DFT results

When CaLi4P2 (Cmmm) is calculated with DFT-LDA, the volume of the conventional unit cell (14 atoms) is 234.0 Å³ and the volume per atom is 16.72 Å³.
We ran PET-OMat-S (machine-learned potential) on MgPd4Zn2Ga (P4/mmm) and found that its unit cell volume is 119.6 Å³ and its number of atoms in the cell is 8.
We ran GGA-PBEsol on CrMoO6 (P4mm) and found that its cell volume (8 atoms) is 107.3 Å³.
When Ga₄As₃Sb (#25) is calculated with GFN1-xTB (tight binding), the volume of the unit cell is 202.3 Å³ and the number of formula units Z is 1.
We ran rMS-RPBEl on Hg₂SnS₂Te (#139) and found that its cell volume is 304.5 Å³, its number of atoms in the cell is 12 and its volume per atom is 25.38 Å³.
We ran PET-OMAD-S (machine-learned potential) on SiS₂ (#9) and found that its unit-cell volume (Z = 8) is 550.4 Å³.
We ran HSE on Hf₃ZrO₈ (hafnium zirconium oxide) (#9) and found that its volume of the unit cell is 470.1 Å³, its number of formula units Z is 4 and its volume per atom is 9.794 Å³.
When CaCu₄Zn₂ intermetallic (#139) is calculated with GGA-PBEsol, the cell volume is 200.6 Å³ and the number of formula units Z is 2.
We ran PET-OMat-S (machine-learned potential) on Sc₂YN₃ (scandium yttrium nitride) (#139) and found that its unit cell volume (12 atoms) is 152.3 Å³.
When SnS₂ (tin sulfide) (#136) is calculated with r²SCAN, the cell volume V (Z = 2) is 141.1 Å³.
When Mo₂PtNi intermetallic (#25) is calculated with HSE, the conventional cell volume (Z = 1) is 55.77 Å³.
When Mo₂RhAl intermetallic (#123) is calculated with MACE-MPA-0 (machine-learned potential), the unit-cell volume is 59.77 Å³ and the number of atoms in the cell is 4.
When orthorhombic LiInS₂ is calculated with revPBE+D3, the volume of the conventional unit cell is 349.6 Å³, the number of formula units Z is 4 and the volume per atom is 21.85 Å³.
When Cu2CoSn (Cmcm) is calculated with SevenNet-0 (machine-learned potential), the cell volume V (Z = 4) is 222.1 Å³.
We ran GGA-PBEsol on WIrGe2 (Fm-3m) and found that its unit cell volume is 231.2 Å³, its number of formula units Z is 4 and its volume per atom is 14.45 Å³.
We ran r²SCAN on AuZn5 (P-62m) and found that its unit cell volume is 87.26 Å³ and its number of formula units Z is 1.
We ran r²SCAN on SrPuO₃ (strontium plutonium oxide) (#74) and found that its unit cell volume is 316.4 Å³ and its number of atoms in the cell is 20.
When CaHfBr₆ (calcium hafnium bromide) (#162) is calculated with r²SCAN, the unit cell volume (8 atoms) is 295.5 Å³.
When YAgO₃ (yttrium silver oxide) (#167) is calculated with r²SCAN, the cell volume (hexagonal axes) is 376.4 Å³ and the number of atoms in the cell is 30.
We ran r²SCAN on SrAcInO₄ (strontium actinium indium oxide) (#107) and found that its unit cell volume is 221.3 Å³ and its number of formula units Z is 2.
We ran r²SCAN on Zr₃WSe₆ (zirconium tungsten selenide) (#148) and found that its unit cell volume (hexagonal axes, 30 atoms) is 665.0 Å³.
We ran r2SCAN+D3(BJ) on Mg₂InN (magnesium indium nitride) (#194) and found that its cell volume (8 atoms) is 133.0 Å³.
When TiIr₂ intermetallic (#65) is calculated with r2SCAN+D3(BJ)-ATM, the unit cell volume (12 atoms) is 173.2 Å³.
When MgZnTe2 (Pna21) is calculated with PET-OMat-S+D3(BJ) (machine-learned potential), the unit-cell volume is 490.3 Å³, the number of atoms in the cell is 16 and the volume per atom is 30.64 Å³.
We ran vdW-DF3-opt2 on HfNb4C5 (R-3m) and found that its unit cell volume (hexagonal axes, Z = 3) is 341.2 Å³.
We ran HSE on In2Ga4NP4As (P1) and found that its unit-cell volume (Z = 1) is 246.8 Å³.
When Sc₃Pd₂Au intermetallic (#123) is calculated with MACE-MPA-0 (machine-learned potential), the volume of the conventional unit cell (6 atoms) is 112.3 Å³.
When Pt₂TeSe₄ (#147) is calculated with r2SCAN+rVV10, the cell volume (Z = 3) is 478.4 Å³.
When MgSnSe₃ (magnesium tin selenide) (#148) is calculated with PET-OMat-S (machine-learned potential), the cell volume (hexagonal axes, Z = 6) is 760.9 Å³.
We ran r2SCAN+U on layered LiFeO2 (R-3m) and found that its volume of the conventional unit cell (hexagonal axes) is 109.8 Å³ and its number of formula units Z is 3.
We ran MACE-MPA-0 (machine-learned potential) on L11 PdPt (R-3m) and found that its unit-cell volume (hexagonal axes) is 92.71 Å³ and its number of atoms in the cell is 6.
When VNbC₂ (vanadium niobium carbide) (#141) is calculated with PET-OMat-S (machine-learned potential), the cell volume (Z = 4) is 165.3 Å³ and the volume per atom is 10.33 Å³.